Simulation summary

formula; symmetry; method; result
KLuPo2; P63/mmc; r2SCAN+rVV10; "K 3p electron count per atom (filled states) 6.0; occupied K 3p band center relative to the valence band maximum -14.50 eV; Lu 5d electron count per atom (filled states) 1.8; occupied Lu 5d band center relative to the valence band maximum -2.72 eV; Lu 4f electron count per atom (filled states) 14; occupied Lu 4f band center relative to the valence band maximum -5.39 eV"
YCuZn; P-62m; r2SCAN; "Y 4d electron count per atom (filled states) 2.4; band center ε_4d − E_F of occupied Y states -2.02 eV; Cu 3d electron count per atom (filled states) 9.7; band center ε_3d − E_F of occupied Cu states -3.34 eV; Zn 3d electron count per atom (filled states) 10; band center ε_3d − E_F of occupied Zn states -7.18 eV"
Ba6SbP2I3; C2/m; r2SCAN+rVV10; "P 3p electron count per atom (filled states) 5.0; occupied P 3p band center relative to the valence band maximum -0.46 eV; I 5p electron count per atom (filled states) 5.7; occupied I 5p band center relative to the valence band maximum -3.56 eV"
MoNi2Pt2; C2/m; r2SCAN; "Mo 4d electron count per atom (filled states) 5.2; band center ε_4d − E_F of occupied Mo states -3.27 eV; Ni 3d electron count per atom (filled states) 8.8; band center ε_3d − E_F of occupied Ni states -1.72 eV; Pt 5d electron count per atom (filled states) 8.9; band center ε_5d − E_F of occupied Pt states -4.07 eV"
CrIr3; Pmmn; r2SCAN; "Cr 3d electron count per atom (filled states) 5.0; band center ε_3d − E_F of occupied Cr states -2.45 eV; Ir 5d electron count per atom (filled states) 7.8; band center ε_5d − E_F of occupied Ir states -3.98 eV"
NaEuFeH6; F-43m; r2SCAN; "H 1s electron count per atom (filled states) 1.2; occupied H 1s band center relative to the valence band maximum -3.95 eV"
YSc4Ag5; P4/mmm; r2SCAN; "Y 4d electron count per atom (filled states) 2.2; band center ε_4d − E_F of occupied Y states -1.90 eV; Sc 3d electron count per atom (filled states) 1.8; band center ε_3d − E_F of occupied Sc states -1.75 eV; Ag 4d electron count per atom (filled states) 9.7; band center ε_4d − E_F of occupied Ag states -5.34 eV"
LaY(PO4)2; P-3m1; r2SCAN; "La 5d electron count per atom (filled states) 1.0; occupied La 5d band center relative to the valence band maximum -2.80 eV; La 4f electron count per atom (filled states) 0.2; occupied La 4f band center relative to the valence band maximum -1.67 eV; Y 4d electron count per atom (filled states) 1.1; occupied Y 4d band center relative to the valence band maximum -3.81 eV"
Y2ScCu3Ga4; P-4m2; r2SCAN; "Y 4d electron count per atom (filled states) 2.1; band center ε_4d − E_F of occupied Y states -2.19 eV; Sc 3d electron count per atom (filled states) 1.8; band center ε_3d − E_F of occupied Sc states -1.61 eV; Cu 3d electron count per atom (filled states) 9.7; band center ε_3d − E_F of occupied Cu states -3.39 eV"
Sr2HgF6; Immm; r2SCAN; "Hg 5d electron count per atom (filled states) 10; occupied Hg 5d band center relative to the valence band maximum -3.25 eV; F 2p electron count per atom (filled states) 5.8; occupied F 2p band center relative to the valence band maximum -1.58 eV"
RbLaW2O8; C2/m; r2SCAN; "Rb 4p electron count per atom (filled states) 6.0; occupied Rb 4p band center relative to the valence band maximum -8.30 eV; La 5d electron count per atom (filled states) 1.0; occupied La 5d band center relative to the valence band maximum -2.80 eV; La 4f electron count per atom (filled states) 0.2; occupied La 4f band center relative to the valence band maximum -1.76 eV"
C10H12MoO2S4; P-1; r2SCAN+rVV10; "O 2p electron count per atom (filled states) 4.4; occupied O 2p band center relative to the valence band maximum -6.72 eV; S 3p electron count per atom (filled states) 4.1; occupied S 3p band center relative to the valence band maximum -2.85 eV"
AmO2(H2AsO4)2·H2O; C2/c; r2SCAN+rVV10; "As 4s electron count per atom (filled states) 0.6; occupied As 4s band center relative to the valence band maximum -8.76 eV; As 4p electron count per atom (filled states) 1.2; occupied As 4p band center relative to the valence band maximum -4.71 eV; O 2p electron count per atom (filled states) 4.8; occupied O 2p band center relative to the valence band maximum -2.57 eV"
Pd5CuGa6; Cmmm; r2SCAN; "Pd 4d electron count per atom (filled states) 9.3; band center ε_4d − E_F of occupied Pd states -3.76 eV; Cu 3d electron count per atom (filled states) 9.7; band center ε_3d − E_F of occupied Cu states -3.59 eV; Ga 4s electron count per atom (filled states) 1.1; band center ε_4s − E_F of occupied Ga states -7.36 eV"
Sr2AuGa3Sn4; P-4m2; r2SCAN; "Sn 5s electron count per atom (filled states) 1.4; band center ε_5s − E_F of occupied Sn states -7.47 eV; Sn 5p electron count per atom (filled states) 2.9; band center ε_5p − E_F of occupied Sn states -3.18 eV"
Cs4PdGe2O7; P-1; r2SCAN; "Ge 4p electron count per atom (filled states) 1.0; occupied Ge 4p band center relative to the valence band maximum -4.41 eV; O 2p electron count per atom (filled states) 5.1; occupied O 2p band center relative to the valence band maximum -2.66 eV"
Mn3Ni3Sn2; R3m; r2SCAN; "Sn 5p electron count per atom (filled states) 3.4; band center ε_5p − E_F of occupied Sn states -4.11 eV"
Zr5Ru; C2/m; r2SCAN; "Zr 4d electron count per atom (filled states) 3.1; band center ε_4d − E_F of occupied Zr states -1.60 eV; Ru 4d electron count per atom (filled states) 7.4; band center ε_4d − E_F of occupied Ru states -2.63 eV"
CeRh2B2C; I4/mmm; r2SCAN; "B 2p electron count per atom (filled states) 2.4; band center ε_2p − E_F of occupied B states -4.47 eV; C 2p electron count per atom (filled states) 3.3; band center ε_2p − E_F of occupied C states -4.19 eV"
CaLa2Pd4Sb3; P-4m2; r2SCAN; "Sb 5s electron count per atom (filled states) 1.5; band center ε_5s − E_F of occupied Sb states -9.95 eV; Sb 5p electron count per atom (filled states) 3.7; band center ε_5p − E_F of occupied Sb states -3.20 eV"
BaIr2GeP; I4mm; r2SCAN; "Ba 5p electron count per atom (filled states) 6.0; band center ε_5p − E_F of occupied Ba states -14.34 eV; Ir 5d electron count per atom (filled states) 8.0; band center ε_5d − E_F of occupied Ir states -3.70 eV; Ge 4s electron count per atom (filled states) 1.6; band center ε_4s − E_F of occupied Ge states -9.19 eV"
NaAg2PtCl8; P2/m; r2SCAN+rVV10; "Ag 4d electron count per atom (filled states) 9.7; band center ε_4d − E_F of occupied Ag states -2.69 eV; Pt 5d electron count per atom (filled states) 8.0; band center ε_5d − E_F of occupied Pt states -4.41 eV; Cl 3p electron count per atom (filled states) 5.4; band center ε_3p − E_F of occupied Cl states -2.87 eV"
NbNiP2; Pnma; r2SCAN; "Nb 4d electron count per atom (filled states) 4.4; band center ε_4d − E_F of occupied Nb states -3.48 eV; Ni 3d electron count per atom (filled states) 8.8; band center ε_3d − E_F of occupied Ni states -2.84 eV; P 3p electron count per atom (filled states) 3.6; band center ε_3p − E_F of occupied P states -4.62 eV"
HfPdIn; P-62c; r2SCAN; "In 5p electron count per atom (filled states) 2.4; band center ε_5p − E_F of occupied In states -2.98 eV"
La4Bi2N; P21/m; r2SCAN+rVV10; "Bi 6p electron count per atom (filled states) 3.7; band center ε_6p − E_F of occupied Bi states -2.46 eV; N 2p electron count per atom (filled states) 3.7; band center ε_2p − E_F of occupied N states -3.73 eV"
ordered Cs0.5K0.5CoBr3; C2/c; r2SCAN+U+rVV10; "Br 4p electron count per atom (filled states) 5.6; occupied Br 4p band center relative to the valence band maximum -1.33 eV"
La2CoSi2; C2/m; r2SCAN; "La 5d electron count per atom (filled states) 2.2; band center ε_5d − E_F of occupied La states -2.16 eV; La 4f electron count per atom (filled states) 0.2; band center ε_4f − E_F of occupied La states -1.42 eV; Co 3d electron count per atom (filled states) 7.8; band center ε_3d − E_F of occupied Co states -1.97 eV"
TiPt4In; Cmcm; r2SCAN; "Ti 3d electron count per atom (filled states) 2.7; band center ε_3d − E_F of occupied Ti states -2.83 eV; Pt 5d electron count per atom (filled states) 9.0; band center ε_5d − E_F of occupied Pt states -3.52 eV; In 5s electron count per atom (filled states) 1.2; band center ε_5s − E_F of occupied In states -5.61 eV"
Ce5ON4; Immm; r2SCAN; "N 2p electron count per atom (filled states) 3.9; band center ε_2p − E_F of occupied N states -2.95 eV"
Y4ZrSi3; P-31m; r2SCAN; "Y 4d electron count per atom (filled states) 2.1; band center ε_4d − E_F of occupied Y states -1.76 eV; Zr 4d electron count per atom (filled states) 3.0; band center ε_4d − E_F of occupied Zr states -1.78 eV; Si 3p electron count per atom (filled states) 3.2; band center ε_3p − E_F of occupied Si states -2.23 eV"
Rb2KMnH6; Fm-3m; r2SCAN; "Rb 4p electron count per atom (filled states) 6.0; occupied Rb 4p band center relative to the valence band maximum -12.61 eV; K 3p electron count per atom (filled states) 6.0; occupied K 3p band center relative to the valence band maximum -15.93 eV; Mn 3d electron count per atom (filled states) 5.7; occupied Mn 3d band center relative to the valence band maximum -2.63 eV"
Mg3Rh2ZnIn3; P-62m; r2SCAN; "Rh 4d electron count per atom (filled states) 8.7; band center ε_4d − E_F of occupied Rh states -1.98 eV; Zn 3d electron count per atom (filled states) 10; band center ε_3d − E_F of occupied Zn states -7.91 eV; In 5s electron count per atom (filled states) 1.4; band center ε_5s − E_F of occupied In states -5.82 eV"